{"compound": "Rh₂La₃Ge₄", "space_group": "C2/m", "method": "r2SCAN", "unit cell volume (18 atoms) [Å³]": 401.8}
{"compound": "Zr3TaW8", "space_group": "P3m1", "method": "HSE06", "unit cell volume [Å³]": 217.5, "number of formula units Z": 1}
{"compound": "beta-SnS", "space_group": "Cmcm", "method": "r²SCAN+rVV10", "unit cell volume (Z = 4) [Å³]": 190.9, "volume per atom [Å³]": 23.86}
{"compound": "AgTiZr", "space_group": "I4mm", "method": "TM", "unit cell volume [Å³]": 113.2, "number of formula units Z": 2}
{"compound": "CoCu₇", "space_group": "I4/mmm", "method": "PBEsol", "unit cell volume [Å³]": 180.5, "number of atoms in the cell": 16}
{"compound": "GaInPSb", "space_group": "P3m1", "method": "HSE06", "unit cell volume [Å³]": 108.9, "number of atoms in the cell": 4, "volume per atom [Å³]": 27.23}
{"compound": "Sn₃Au₂Ni₂", "space_group": "Amm2", "method": "r2SCAN", "unit cell volume (Z = 2) [Å³]": 267.1}
{"compound": "Al₃Ru₂Ni", "space_group": "P3̄m1", "method": "MACE-MPA-0 (machine-learned potential)", "unit cell volume [Å³]": 78.52, "number of atoms in the cell": 6}
{"compound": "Ba₂₄Si₇O₄₀As", "space_group": "I4̄m2", "method": "r²SCAN0", "unit cell volume [Å³]": 2393, "number of atoms in the cell": 144}
{"compound": "In7Sb3Te6", "space_group": "F222", "method": "HSE06", "unit cell volume [Å³]": 2351, "number of atoms in the cell": 64, "volume per atom [Å³]": 36.73}
{"compound": "Al₃Pt₅", "space_group": "Pbam", "method": "r2SCAN", "unit cell volume (Z = 2) [Å³]": 232.5}
{"compound": "Bi₄Au₃La₃", "space_group": "I4̄3d", "method": "HSE06", "unit cell volume [Å³]": 1112, "number of formula units Z": 4}
{"compound": "BeSnSeTe", "space_group": "P6₃mc", "method": "r²SCAN+rVV10", "unit cell volume (Z = 2) [Å³]": 213.9}
{"compound": "CuBa₄N₃", "space_group": "P2/m", "method": "r2SCAN", "unit cell volume (32 atoms) [Å³]": 856.0, "volume per atom [Å³]": 26.75}
{"compound": "Pb4Mg3Se2Te5", "space_group": "R3m", "method": "HSE06", "unit cell volume (hexagonal axes) [Å³]": 1609, "number of formula units Z": 3}
{"compound": "Ga₃Pt₄Ge₄", "space_group": "P6₃mc", "method": "r2SCAN", "unit cell volume (Z = 2) [Å³]": 386.5, "volume per atom [Å³]": 17.57}